Q: What does r²SCAN give for a (110) slab of ThAu in Cmcm (Au termination above Th)?
A: The tensile surface stress averaged over directions is 0.8 N/m.

Task: estimate the r²SCAN result for a (100) slab of La₃Ni₃Zn in Cmcm (La₃Ni₃Zn termination above La₃Ni₃Zn).
Answer: tensile surface stress averaged over directions 1.1 N/m

Task: estimate the r²SCAN result for a (110) slab of B2 YbCd (YbCd termination above YbCd).
Answer: tensile surface stress averaged over directions 0.3 N/m

Task: estimate the r²SCAN result for a (010) slab of La₃Ni₂Ge₄ in C2/m (La₃Ni₂Ge₄ termination above La₃Ni₂Ge₄).
Answer: tensile surface stress averaged over directions 0.7 N/m

Task: estimate the r²SCAN result for the (101) surface of Ba4CaMg in P4/mmm (ending in Ba over Ba and CaMg).
Answer: tensile surface stress averaged over directions 0.3 N/m

Task: estimate the r²SCAN result for a (010) slab of Ti₆N₅ in C2/m (half a plane of Ti₂N termination above Ti₂N₂).
Answer: tensile surface stress averaged over directions 1.4 N/m

Q: What does r²SCAN give for a (110) slab of ZrMo₂ Laves phase (half a plane of Mo termination above ZrMo)?
A: The tensile surface stress averaged over directions is 2.4 N/m.

Q: What does r²SCAN give for a (110) slab of La₅Ir₂ in C2/c (half a plane of La termination above half a plane of La and Ir)?
A: The tensile surface stress averaged over directions is 0.4 N/m.

Task: estimate the r²SCAN result for the (101) surface of Y3Ni4B4C3 in I4/mmm (ending in half a plane of Y over Ni, B, C and Y).
Answer: tensile surface stress averaged over directions 0.7 N/m

Task: estimate the r²SCAN result for the (010) surface of Sc6Sb5Se in C2/m (ending in Sc2Sb2 over Sc2SbSe).
Answer: tensile surface stress averaged over directions 1.4 N/m

Task: estimate the r²SCAN result for a (130) slab of Ta₃ZnN in Cmcm (Zn termination above Ta).
Answer: tensile surface stress averaged over directions 2.9 N/m

Task: estimate the r²SCAN result for a (001) slab of Ba₂IrO₄ in I4₁/acd (O termination above Ba).
Answer: tensile surface stress averaged over directions 1.9 N/m

Q: What does r²SCAN give for a (110) slab of Sc₃ZrN₄ in Cmmm (half a plane of Sc termination above 2 N)?
A: The tensile surface stress averaged over directions is -0.9 N/m.

Task: estimate the r²SCAN result for a (211) slab of β-Ca (Ca termination above Ca).
Answer: tensile surface stress averaged over directions -0.2 N/m

Q: What does r²SCAN give for a (110) slab of CoAl₆ in Cmcm (Al termination above 2 Al)?
A: The tensile surface stress averaged over directions is 3.4 N/m.

Task: estimate the r²SCAN result for a (101̄0) slab of Laves phase U₂Fe₃Ge (half a plane of Ge termination above 2 Fe).
Answer: tensile surface stress averaged over directions 0.1 N/m

Q: What does r²SCAN give for the (100) surface of LuCoC2 in Amm2 (ending in half a plane of Lu over CoC2)?
A: The tensile surface stress averaged over directions is 0.5 N/m.

Task: estimate the r2SCAN+rVV10 result for a (101) slab of SrPd₂Bi₂ in P4/nmm (Sr termination above PdBi).
Answer: tensile surface stress averaged over directions 1.1 N/m

Q: What does r²SCAN give for a (001) slab of ThCr2Si2-type SrCo₂Si₂ (half a plane of Sr termination above Si)?
A: The tensile surface stress averaged over directions is 1.3 N/m.

Task: estimate the r²SCAN result for the (001) surface of Sc4O5 in I4/m (ending in Sc4O5 over Sc4O5).
Answer: tensile surface stress averaged over directions 2.4 N/m

Task: estimate the r2SCAN+rVV10 result for a (001) slab of ZrSnF₆ in P2/c (F termination above F and F).
Answer: tensile surface stress averaged over directions 0.9 N/m

Q: What does r²SCAN give for a (110) slab of PdCu₃N in Pm3̄m (half a plane of Cu termination above PdCuN)?
A: The tensile surface stress averaged over directions is 1.5 N/m.

Task: estimate the r²SCAN result for a (001) slab of Bi₄Ta₂O₁₁ in P1̄ (half a plane of O termination above O).
Answer: tensile surface stress averaged over directions 0.4 N/m

Task: estimate the r²SCAN result for a (100) slab of Zr₃P in P4₂/n (Zr termination above P).
Answer: tensile surface stress averaged over directions 2.4 N/m

Q: What does r²SCAN give for the (10-11) surface of YCo5 in P6/mmm (ending in half a plane of Co over Co and YCo2)?
A: The tensile surface stress averaged over directions is 1.0 N/m.

Q: What does r²SCAN give for a (101̄1) slab of FeCo₃Ga₂ in P3̄m1 (0.5 Co (out of 3 Co) termination above half a plane of Ga, 2.5 Co (out of 3 Co) and Fe₂Ga)?
A: The tensile surface stress averaged over directions is 2.1 N/m.

Task: estimate the r²SCAN result for a (001) slab of Na₂YMoO₄(PO₄) in Ibca (2 O termination above Mo).
Answer: tensile surface stress averaged over directions 0.0 N/m

Task: estimate the r²SCAN result for the (101) surface of Cu2ZnSnSe4 in I-42m (ending in half a plane of Zn over Se).
Answer: tensile surface stress averaged over directions -0.3 N/m

Q: What does r²SCAN give for a (110) slab of Sr₃Ir₄In₄ in I4̄3m (half a plane of Sr termination above In)?
A: The tensile surface stress averaged over directions is 1.1 N/m.

Q: What does r²SCAN give for a (100) slab of SrSc₄O₆ in Cmcm (SrSc₄O₆ termination above SrSc₄O₆)?
A: The tensile surface stress averaged over directions is 0.6 N/m.

Q: What does r²SCAN give for a (0001) slab of LaCuSi in P6₃/mmc (half a plane of La termination above CuSi)?
A: The tensile surface stress averaged over directions is 0.5 N/m.

Q: What does r²SCAN give for a (100) slab of B2 TiRh in Pm3̄m (half a plane of Ti termination above Rh)?
A: The tensile surface stress averaged over directions is 1.3 N/m.